amorphous Hf59Al41 oxynitride with 49% N / r2SCAN+rVV10 (remark: a learned potential made the glass; this method failed its lab check; its conductivities tend to be low) / diffuson thermal conductivity (Allen-Feldman) at 300 K: 0.779 W/(m K) / heat diffusivity at 300 K: 0.317 mm²/s